Simulation summary

r2SCAN run on Y2ZrN3 [P-3m1, #164] finished: phonon energy at 50% accumulation of the 77 K electrical resistivity = 22 meV
r²SCAN+rVV10 run on HgGeSe [C2/m, #12] finished: ε_1 at 633 nm = 11, optical dielectric constant (imaginary part, 633 nm) = 9.4
HSE06 + SOC run on BaSrZrSnO6 [F-43m], electrons finished: thermoelectric power (TEP) at 300 K with doping of 1e+21 per cubic centimetre = -63 μV/K
r2SCAN run on LaY2Ir7Cu2 [R-3m, #166] finished: bandwidth of hyperbolic dispersion = 0.00 eV, average imaginary part of the interband relative permittivity (800–2500 nm) = 59
r2SCAN run on CuAgGa [P4/nmm, #129] finished: absorptive part of the interband relative permittivity at 3 eV = 9.9, absorptive part of the interband relative permittivity at 5 eV = 5.2
r2SCAN run on Ba3Pd3Zn2 [Cmcm] finished: L* = 76, color coordinate a* = -1, CIE b* = 8, CIE 1976 a,b chroma = 8
r2SCAN run on La6Mg2CoIr [I4/m, #87] (remark: metallic, and in good metals electrons carry most of the heat) finished: Pugh ratio (K/G) = 3.78, v_l = 3.15 km/s, transverse sound velocity = 1.39 km/s, mean sound speed = 1.57 km/s, T_D = 145 K, κ_min = 0.32 W m-1 K-1
r2SCAN run on CdSiAsP [Cc, #9] finished: Pugh ratio (K/G) = 1.97, v_l = 5.28 km/s, transverse sound velocity = 2.91 km/s, mean sound speed = 3.24 km/s, T_D = 341 K, κ_min = 0.77 W m-1 K-1
PBEsol run on ordered Sc0.5Ga0.5N [Cmmm, #65] finished: density ρ = 5.673 g/cc, average nearest-neighbor distance ⟨d_NN⟩ = 2.094 Å, lattice parameter a = 4.444 Å, cell parameter along the b axis = 12.76 Å, unit-cell edge length c = 4.420 Å, Ga-site bond length averaged over the 6 nearest neighbours = 2.170 Å
HSE06 run on BaHfN2 [P4/nmm, #129], substitutional vanadium impurity at the hafnium site finished: E(+1/0) - E_VBM = 1.05 eV, E_CBM - E(+1/0) = 1.24 eV
r2SCAN run on Cs4PbNp3O12 [Im-3m, #229] finished: E above hull = 22 meV atom⁻¹, E_coh = 5.26 eV per atom, density ρ = 7.83 g/cc, spin-orbit-corrected formation energy per atom = -2.635 eV per atom
r²SCAN+rVV10 run on Ru4S3OCl4 [P3m1] (remark: doubtful) finished: lowest ω_opt(Γ) (< 0 if imaginary) = 40.77 1/cm
r2SCAN run on (110) YbCu4Cd surface [F-43m, #216], 2 Cu termination above YbCu2Cd finished: work function = 4.27 eV
r2SCAN run on La3Rh2PtIn3 [P-62m, #189] (remark: metallic, and in good metals electrons carry most of the heat) finished: Pugh ratio (K/G) = 3.14, v_l = 3.80 km/s, transverse sound velocity = 1.80 km/s, mean sound speed = 2.02 km/s, T_D = 210 K, κ_min = 0.50 W m-1 K-1
r²SCAN+rVV10 run on UOAt [P4/nmm, #129] finished: mean atomic volume = 26.3 Å³/atom
r2SCAN run on Zr4AlC2 [Cmcm] finished: net magnetization = 0.00 μB per atom
r2SCAN run on CsNa3TiO4 [P-1, #2] finished: E above hull = 0.0 meV atom⁻¹, E_coh = 4.51 eV per atom, density ρ = 3.50 g/cc
LDA run on Sb3AsTe3 [R-3m, #166] (remark: doubtful: it includes the strain energy of another functional's geometry) finished: formation energy = -0.07 eV per atom
r²SCAN+rVV10 run on C5H5Cl2Ru [C2/c] finished: ⟨q_Bader⟩(Ru) = 0.92 e, ⟨q_Bader⟩(C) = -0.11 e, ⟨q_Bader⟩(H) = 0.13 e, ⟨q_Bader⟩(Cl) = -0.51 e
r²SCAN+rVV10 run on Tl2PbNpS4 [P2/m, #10], 237Np nuclear gamma resonance (NGR) spectrum finished: isomer shift (IS) at the Np site relative to NpAl2 = -2 mm/s
HSE06 + SOC run on Si0.1875Ge0.8125/Si0.90625Sn0.09375 heterojunction on a (001) Si0.25Ge0.75 substrate finished: band offset CBM(Si0.90625Sn0.09375) − CBM(Si0.1875Ge0.8125) = -0.576 eV, calculated band gap of Si0.1875Ge0.8125 = 0.932 eV
r2SCAN run on BaRhIn3 [Pnma, #62] finished: In 5p electron count per atom (filled states) = 2.2, E_F-referenced center of mass of the occupied In 5p partial DOS = -2.65 eV
r2SCAN run on NiIn5 [Pmma, #51] finished: net magnetization = 0.00 μB per atom
r2SCAN run on Ba3Ir3In [Cmcm, #63] finished: absorptive part of the interband relative permittivity at 0.5 eV = 32, absorptive part of the interband relative permittivity at 0.75 eV = 32, absorptive part of the interband relative permittivity at 1 eV = 21, absorptive part of the interband relative permittivity at 1.25 eV = 18, absorptive part of the interband relative permittivity at 1.5 eV = 18, absorptive part of the interband relative permittivity at 2 eV = 15
r²SCAN+rVV10, against HSE06's band edges run on PNF2 [Cmc21], Si on P's site finished: ionization energy of the deepest defect level, measured from the nearer band edge = 2.95 eV, acceptor level above the VBM = 2.95 eV, classical barrier for nonradiative carrier capture = 2.82 eV, photon energy at the acceptor emission maximum = 3.58 eV
HSE06 run on Mg2SiO4 [Fd-3m, #227], Si_i (remark: further charges may be stable) finished: E(+4/+2) - E_VBM = 3.08 eV, E_CBM - E(+4/+2) = 3.90 eV, E(+2/+1) - E_VBM = 4.27 eV, E_CBM - E(+2/+1) = 2.71 eV, E(+1/0) - E_VBM = 5.00 eV, E_CBM - E(+1/0) = 1.98 eV
r²SCAN+rVV10 run on amorphous Ge35As33Te32 (remark: a learned potential made the glass) finished: harmonic specific heat at 500 K = 0.270 kJ/(kg K), harmonic specific heat at 600 K = 0.271 kJ/(kg K)
r²SCAN+U+rVV10 and HSE06 run on In2Cr3F8 [P-1, #2] finished: static dielectric constant ε_0 = 7.5
r2SCAN run on NaYS2 [R-3m, #166], temp. 300 K finished: phonon thermal conductivity (κ_ph) = 4.7 W m-1 K-1, κ_L (isotopically pure) = 4.7 W m-1 K-1, lattice thermal conductivity κ_L for 100 nm grains = 3.6 W m-1 K-1, phonon thermal diffusivity D_ph = 2.8 mm²/s, C_V = 1.70 MJ/(m³ K), heat-capacity-weighted relative anharmonic linewidth (% of phonon frequency) = 1.6
r²SCAN+rVV10 run on SnSe2 [R-3m] finished: density ρ = 5.78 g/cc, energy above the convex hull of competing phases = -65 meV atom⁻¹, E_coh = 3.40 eV per atom; vs experiment: SnSe2 (P-3m1): cohesive energy = 3.03 eV per atom (heats of formation); SnSe2 (trigonal, P-3m1): density = 6.01 g/cm³
r2SCAN run on MgFeRh4Al2 [P4/mmm, #123] (remark: metallic, and in good metals electrons carry most of the heat) finished: Pugh ratio (K/G) = 1.76, v_l = 6.36 km/s, transverse sound velocity = 3.62 km/s, mean sound speed = 4.02 km/s, T_D = 503 K, κ_min = 1.3 W m-1 K-1
r²SCAN + SOC run on BiTe2 [C2/m], electrons (remark: The undoped crystal's own electrons and holes change the coefficient by 10 μV/K or more up to 10¹⁸ per cm³ at 300 K, up to 10¹⁹ at 600 K and up to 10²⁰ at 900 K, and the second set's often at heavier doping and lower temperature too. Those values, of which some even have their sign reversed, hang on the gap, and on giving electrons and holes the same relaxation time. r2SCAN usually makes a gap too narrow. HSE06 gives these bands a gap of 0.15 eV) finished: peak thermoelectric power factor per relaxation time at 300 K = 5.8 ×10¹⁰ W/(m K² s), peak thermoelectric power factor per relaxation time at 600 K = 17 ×10¹⁰ W/(m K² s), peak thermoelectric power factor per relaxation time at 900 K = 24 ×10¹⁰ W/(m K² s)